Simulation summary

tetragonal Cu₂GaAlTe₄ (space group I4̄), Mg dopant on a Ga site (Mg_Ga), in the growth that favours it most / r2SCAN+rVV10 with HSE06 band edges / formation energy with Fermi level at valence band top (charge 0): 0.70 eV / formation energy with Fermi level at valence band top (charge -1): 0.74 eV
PrOBr (space group P4/nmm), Mg on Pr's site, in the growth that favours it most / r2SCAN+rVV10 with HSE06 band edges / formation energy with Fermi level at valence band top (charge +1): 2.84 eV / formation energy with Fermi level at valence band top (charge 0): 3.01 eV / formation energy with Fermi level at valence band top (charge -1): 3.72 eV
Sr5Ga6O14 (space group P21/c), interstitial Sr, in the growth that favours it most / r2SCAN with HSE06 band edges (remark: further charges may be stable) / formation energy with Fermi level at valence band top (charge +2): -3.68 eV
YAG (Y₃Al₅O₁₂) (space group Ia3̄d), Ru dopant on an Y site (Ru_Y), in the growth that favours it most / r2SCAN with HSE06 band edges / formation energy with Fermi level at valence band top (charge -3): 17.58 eV
Hf3GeO8 (space group P-43m), interstitial H, in the growth that favours it most / r2SCAN with HSE06 band edges / formation energy with Fermi level at valence band top (charge +1): -1.92 eV / formation energy with Fermi level at valence band top (charge -1): 6.53 eV
P2N6H10S (space group P21/c), Br on S's site, in equilibrium with the phases into which the crystal would decompose / r2SCAN+rVV10 with HSE06 band edges / formation energy with Fermi level at valence band top (charge +1): -0.42 eV / formation energy with Fermi level at valence band top (charge 0): 1.86 eV / formation energy with Fermi level at valence band top (charge -1): 4.90 eV
tetragonal Ag₂CdSiTe₄ (space group I4̄2m), interstitial H atom (Hᵢ), in the growth that favours it most / r2SCAN+rVV10 with HSE06 band edges / formation energy with Fermi level at valence band top (charge +1): 1.19 eV / formation energy with Fermi level at valence band top (charge -1): 2.10 eV
rhombohedral ordered Hg₀.₅Cd₀.₅O (space group R3̄m), In dopant on a Cd site (In_Cd), in equilibrium with the phases into which the crystal would decompose / r2SCAN with HSE06 band edges / formation energy with Fermi level at valence band top (charge +1): -1.50 eV / formation energy with Fermi level at valence band top (charge 0): 0.36 eV
quartz-type GaPO₄, S dopant on an O site (S_O), site 6c at 0.13 0.73 0.8, in the growth that favours it most / r2SCAN with HSE06 band edges / formation energy with Fermi level at valence band top (charge +2): -1.32 eV / formation energy with Fermi level at valence band top (charge +1): -0.77 eV / formation energy with Fermi level at valence band top (charge 0): 0.87 eV
rhombohedral Pb₂ZrTiO₆ (space group R3m), P dopant on a Ti site (P_Ti), in the growth that favours it most / r2SCAN with HSE06 band edges (remark: further charges may be stable) / formation energy with Fermi level at valence band top (charge +1): 1.14 eV
orthorhombic CuNiSbS₃ (space group P2₁2₁2₁), interstitial Sb (Sbᵢ), in the growth that favours it most / r2SCAN with HSE06 band edges (remark: further charges may be stable) / formation energy with Fermi level at valence band top (charge +3): 1.42 eV
orthorhombic MgSeO₄ (space group Cmcm), Cl dopant on an O site (Cl_O), site 8f at 0 0.24 0.04, in equilibrium with the phases into which the crystal would decompose / r2SCAN with HSE06 band edges / formation energy with Fermi level at valence band top (charge +1): 0.78 eV / formation energy with Fermi level at valence band top (charge 0): 3.46 eV / formation energy with Fermi level at valence band top (charge -1): 6.57 eV
monoclinic Mg₃Al₁₄O₂₄ (space group Cm), vacancy on the Al sublattice (V_Al), site 4b at 0.0 0.25 0.38, in the growth that favours it most / r2SCAN with HSE06 band edges / formation energy with Fermi level at valence band top (charge +1): 6.21 eV / formation energy with Fermi level at valence band top (charge -1): 7.42 eV / formation energy with Fermi level at valence band top (charge -2): 7.87 eV / formation energy with Fermi level at valence band top (charge -3): 10.99 eV
chalcopyrite ZnGeP₂, O dopant on a P site (O_P), in the growth that favours it most / r2SCAN with HSE06 band edges / formation energy with Fermi level at valence band top (charge +1): 1.29 eV / formation energy with Fermi level at valence band top (charge 0): 2.07 eV / formation energy with Fermi level at valence band top (charge -1): 3.00 eV
monoclinic Be₂Si₂As₃P (space group C2), Li dopant on a Be site (Li_Be), in the growth that favours it most / r2SCAN with HSE06 band edges / formation energy with Fermi level at valence band top (charge 0): 1.55 eV / formation energy with Fermi level at valence band top (charge -1): 1.60 eV
tetragonal SrCu₂O₄ (space group I4₁/a), interstitial Cu (Cuᵢ), in equilibrium with the phases into which the crystal would decompose / r2SCAN with HSE06 band edges (remark: further charges may be stable) / formation energy with Fermi level at valence band top (charge +2): -0.47 eV / formation energy with Fermi level at valence band top (charge +1): 0.76 eV / formation energy with Fermi level at valence band top (charge 0): 2.86 eV / formation energy with Fermi level at valence band top (charge -1): 4.95 eV